Simulation summary

r2SCAN with spin–orbit coupling run on Mg(H2PO4)2·4H2O (P-1), holes (remark: The holes are so heavy that they may hop rather than move in bands, which the calculation assumes) finished: maximum power factor divided by relaxation time at 300 K = 2.8 ×10¹⁰ W/(m K² s), maximum power factor divided by relaxation time at 600 K = 2.4 ×10¹⁰ W/(m K² s), maximum power factor divided by relaxation time at 900 K = 2.6 ×10¹⁰ W/(m K² s)
HSE06 with spin–orbit coupling run on CuP2 (copper diphosphide) (P21/c), positive charge carriers (holes) finished: maximum PF/τ at 300 K with a Seebeck coefficient of at least 100 μV/K in magnitude = 25 ×10¹⁰ W/(m K² s)
r2SCAN with spin–orbit coupling run on CsLaS2 (R-3m), positive charge carriers (holes) finished: maximum power factor divided by relaxation time at 300 K = 26 ×10¹⁰ W/(m K² s), maximum power factor divided by relaxation time at 600 K = 46 ×10¹⁰ W/(m K² s), maximum power factor divided by relaxation time at 900 K = 54 ×10¹⁰ W/(m K² s)
r2SCAN with spin–orbit coupling run on Bi(HSeO3)(SeO3) (Cc), electron carriers finished: maximum power factor divided by relaxation time at 300 K = 7.4 ×10¹⁰ W/(m K² s), maximum power factor divided by relaxation time at 600 K = 14 ×10¹⁰ W/(m K² s), maximum power factor divided by relaxation time at 900 K = 18 ×10¹⁰ W/(m K² s)
HSE06 with spin–orbit coupling run on La3YSc4O12 (Pm), positive charge carriers (holes) finished: maximum power factor divided by relaxation time at 300 K = 13 ×10¹⁰ W/(m K² s), maximum power factor divided by relaxation time at 600 K = 20 ×10¹⁰ W/(m K² s), maximum power factor divided by relaxation time at 900 K = 20 ×10¹⁰ W/(m K² s)
HSE06 with spin–orbit coupling run on Zr2N2S (P63/mmc), holes finished: maximum power factor divided by relaxation time at 300 K = 2.8 ×10¹⁰ W/(m K² s), maximum power factor divided by relaxation time at 600 K = 6.9 ×10¹⁰ W/(m K² s)
HSE06 with spin–orbit coupling run on ZnGeF6 (zinc hexafluorogermanate) (R-3), positive charge carriers (holes) (remark: The holes are so heavy that they may hop rather than move in bands, which the calculation assumes) finished: maximum power factor divided by relaxation time at 300 K = 35 ×10¹⁰ W/(m K² s), maximum power factor divided by relaxation time at 600 K = 35 ×10¹⁰ W/(m K² s), maximum power factor divided by relaxation time at 900 K = 31 ×10¹⁰ W/(m K² s)
HSE06 with spin–orbit coupling run on LaAg2BiO2Se2 (P4mm), holes finished: maximum power factor divided by relaxation time at 300 K = 25 ×10¹⁰ W/(m K² s), maximum power factor divided by relaxation time at 600 K = 43 ×10¹⁰ W/(m K² s), maximum power factor divided by relaxation time at 900 K = 53 ×10¹⁰ W/(m K² s)
r2SCAN with spin–orbit coupling run on C4H14CaN2O7 (P-1), holes finished: maximum power factor divided by relaxation time at 300 K = 12 ×10¹⁰ W/(m K² s), maximum power factor divided by relaxation time at 600 K = 15 ×10¹⁰ W/(m K² s), maximum power factor divided by relaxation time at 900 K = 16 ×10¹⁰ W/(m K² s)
HSE06 with spin–orbit coupling run on InAlTeO6 (P-31c), electron carriers finished: maximum power factor divided by relaxation time at 300 K = 2.3 ×10¹⁰ W/(m K² s), maximum power factor divided by relaxation time at 600 K = 6.3 ×10¹⁰ W/(m K² s), maximum power factor divided by relaxation time at 900 K = 11 ×10¹⁰ W/(m K² s)
r2SCAN with spin–orbit coupling run on YTaO4 (yttrium tantalate) (P21/c), positive charge carriers (holes) finished: maximum power factor divided by relaxation time at 300 K = 9.3 ×10¹⁰ W/(m K² s), maximum power factor divided by relaxation time at 600 K = 21 ×10¹⁰ W/(m K² s), maximum power factor divided by relaxation time at 900 K = 31 ×10¹⁰ W/(m K² s)
HSE06 with spin–orbit coupling run on CsSbF6 (R-3), electrons finished: maximum power factor divided by relaxation time at 300 K = 3.6 ×10¹⁰ W/(m K² s), maximum power factor divided by relaxation time at 600 K = 9.4 ×10¹⁰ W/(m K² s), maximum power factor divided by relaxation time at 900 K = 16 ×10¹⁰ W/(m K² s)